Task: estimate the r2SCAN result for Zn5Si2O8(O2) (C2221).
Answer: volume 12 Å³/atom

Q: What does r2SCAN give for Pd4Au3Al (I4/mmm)?
A: The volume is 16 Å³/atom.